First-principles data

formula; symmetry; theory; result
Ta3Nb2Si2B; Fmmm; DFT (PBE); net spin moment 0.00 Bohr magnetons per atom
trigonal CaAg₂S₂; P3̄m1; r2SCAN meta-GGA; "optical dielectric constant 6.45; minimum optical phonon frequency at q = 0 79 1/cm; highest zone-centre vibrational frequency including the LO shift 293 1/cm; average frequency of the IR-active modes 150 1/cm"